Formula	Space group	Case	Functional	Remark	Result	lab value
MgPt$_{6}$Cu	Fm$\bar{3}$m	-	HSE06	-	formation enthalpy -0.41 eV atom⁻¹	-
MgZnSSe	P$\bar{4}$m2	-	PET-OMat-S (machine-learned potential)	-	formation enthalpy -1.03 eV atom⁻¹	-
LiLaSn2	Cmcm	-	r2SCAN	-	n(La 5d) per atom summed over filled states 2.2; La 5d-band center vs. E$_{F}$ (occupied states) -2.14 eV; n(La 4f) per atom summed over filled states 0.1; La 4f-band center vs. E$_{F}$ (occupied states) -1.42 eV; n(Sn 5s) per atom summed over filled states 1.4; Sn 5s-band center vs. E$_{F}$ (occupied states) -7.63 eV	-
Y$_{10}$NiAl$_{3}$	P6$_{3}$/mmc	(10$\bar{1}$1) facet, Y termination above 2 Al	r2SCAN	-	vacuum work function 3.32 eV	-
AlTe	P6$_{3}$/mmc	-	r2SCAN+rVV10 and r2SCAN	-	Frohlich constant for electrons 0.292; conduction-band polaron binding energy 10 meV; polaron mass for electrons 0.47 m_e; dimensionless Fröhlich hole–phonon coupling constant 0.355; polaron binding energy E$_{p}$ (holes) 13 meV; hole-polaron mass m$_{pol}$ 0.43 m_e	-
In$_{2}$SnTe$_{2}$S$_{3}$	P1	-	PBEsol	doubtful: the cell and its end members may not have kept one structure	enthalpy of mixing ΔH$_{mix}$ from the P1 end members In$_{2}$SnS$_{5}$ and In$_{2}$SnTe$_{5}$ 26.01 meV per atom	-
BaCu$_{4}$VO(PO$_{4}$)$_{4}$	P42$_{1}$2	-	r2SCAN+U	-	principal EFG component V$_{zz}$ at the P site 2.05 ×10²¹ V/m²; electric field gradient asymmetry η at the phosphorus nucleus 0.35	-
Na$_{7}$PaO$_{6}$	R3	-	r2SCAN	-	ab-plane effective electron mass 0.65 m_e; m$_{e}$* along c 0.63 m_e	-
Sc$_{2}$GeTe	I$\bar{4}$2d	-	PET-OMat-S (machine-learned potential)	without LO-TO splitting	highest phonon wavenumber at q = 0 (without LO–TO splitting) 255 cm⁻¹	-
V$_{3}$O$_{7}$	Pmmn	-	rVV10	doubtful: the moment doesn't fit the electron count, so bands are partly filled on this k-mesh	maximum site-projected spin moment 0.333 μB	-
MnZn$_{3}$Te$_{4}$	P$\bar{4}$2m	(110) in-plane biaxial strain of +1.6%, no out-of-plane cell relaxation	r2SCAN	-	net magnetic moment μ 0.00 μB per atom	-
AlHfBO$_{5}$	C2/c	-	the learned potential PET-MAD, at its own relaxed structure and not DFT's	-	volume V after geometry optimisation with a machine-learned force field 9.57 Å³/atom; formation energy ΔE$_{f}$ with structures relaxed and evaluated by a machine-learned interatomic potential -3.222 eV atom⁻¹; ΔE$_{MLIP}$ vs. competing phases (all phases MLIP-relaxed) 64 meV per atom	-
monoclinic HfO$_{2}$	-	S on the O site complexed with F on the O site	HSE06	a level of F_O–S_O may be missing	binding energy (F$_{O}$ (q = +1) + S$_{O}$ (q = +2) ⇌ (F$_{O}$-S$_{O}$) (q = +3), positive means attraction) -0.12 eV; binding energy (F$_{O}$ (q = +1) + S$_{O}$ (q = 0) ⇌ (F$_{O}$-S$_{O}$) (q = +1), positive means attraction) 0.29 eV; binding energy (F$_{O}$ (q = 0) + S$_{O}$ (q = -1) ⇌ (F$_{O}$-S$_{O}$) (q = -1), positive means attraction) 0.72 eV	-
Na$_{5}$Al(PO$_{4}$)$_{2}$F$_{2}$	P$\bar{3}$	calculated at 300 K	r2SCAN	-	lattice thermal conductivity (κ$_{l}$) along [100] 1.3 W/m-K; lattice thermal conductivity along the b axis 1.3 W/m-K; lattice thermal conductivity along [001] 1.4 W/m-K	-
CsMn$_{2}$InCl$_{6}$	C2/c	-	r2SCAN+U+rVV10	-	formation enthalpy -1.58 eV atom⁻¹	-
Sc$_{2}$InSn$_{2}$	P4/mbm	-	r2SCAN	-	formation enthalpy -0.43 eV atom⁻¹	-
SiSe$_{2}$	I4/mcm	-	HSE06+D3	-	computed band gap E$_{g}$ 2.91 eV	SiSe2 (phase not stated): band gap 2.4 eV
Mg2Zn2Al3	C2/m	-	r2SCAN	-	wavelength at the reflectance minimum 680 nm; reflectivity at the dip wavelength 75 %	-
Sc$_{5}$Sn$_{3}$ on InAlAs$_{2}$(001)	-	-	r2SCAN	-	specific interfacial energy -0.47 J/m2	-
Sr$_{2}$MgB$_{2}$S$_{6}$	C2/m	-	PBEsol	-	hole effective mass m$_{h}$* harmonically averaged over directions 0.615 m_e; highest Γ-point phonon frequency of the simulation cell 862.4 cm⁻¹	-
Na$_{2}$Zr$_{4}$(AsO$_{4}$)$_{3}$(PO$_{4}$)$_{3}$	R32	-	r2SCAN	-	mean Bader basin volume V$_{Bader}$ of Na 10.0 Å3; mean Bader basin volume V$_{Bader}$ of Zr 10.0 Å3; mean Bader basin volume V$_{Bader}$ of As 7.8 Å3; mean Bader basin volume V$_{Bader}$ of P 2.8 Å3; mean Bader basin volume V$_{Bader}$ of O 17.7 Å3	-
InTe$_{3}$	Cmcm	-	r2SCAN+rVV10	-	unscreened plasma energy of the conduction electrons 5.82 eV; minimum unscreened plasma energy over polarizations 1.82 eV; lowest volume plasmon energy E$_{p}$ 6.62 eV; LSPR quality factor −ε′/ε″ (λ = 633 nm) 0.39; α$_{s}$ (opaque sample) 32 %; daylight transmittance of a 10 nm film 24 %	-
SnSe(010) [Cmcm] on a Rb$_{2}$O(100) substrate	-	-	r2SCAN+rVV10 with HSE06 band edges	-	band offset VBM(film) − VBM(substrate) 0.0257 eV; band offset CBM(film) − CBM(substrate) -2.23 eV	-
GaSc$_{3}$N$_{3}$As	P3m1	-	SevenNet-l3i5 (machine-learned potential)	doubtful: it relaxed to a cell whose proportions differ from the given one's by over 8%	single-crystal elastic constant C44 5.50 GPa; isotropic Poisson ratio (VRH) 0.429	-